Calculated properties

MgCo2(PO4)2 in P21/c, No. 14 by r2SCAN => ΔHf -2.2 eV atom⁻¹
Sr6BiSe4 in Cmcm by r2SCAN+rVV10 => ΔHf -2.0 eV atom⁻¹
Zr4W3 in P6/mmm, No. 191 by r2SCAN => ΔHf 0.0 eV atom⁻¹
FeCu2Al4 in I4/mmm, No. 139 by PBEsol => ΔHf -0.3 eV atom⁻¹